Simulation summary

* Ir2CoPtAl4 [Cmmm]: MACE-MPA-0 (machine-learned potential) volume of the unit cell 214.7 Å³, number of atoms in the cell 16
* Tl2PbCl6 [P-3m1]: DFT-r2SCAN volume of the unit cell (9 atoms) 262.9 Å³
* SnGeSi2O8 [Pm]: rigid-ion Morse (force field) cell volume (12 atoms) 113.5 Å³
* CsSrBr3 [Pnma]: PET-OMat-S (machine-learned potential) volume of the conventional unit cell 848.6 Å³, number of atoms in the cell 20, volume per atom 42.43 Å³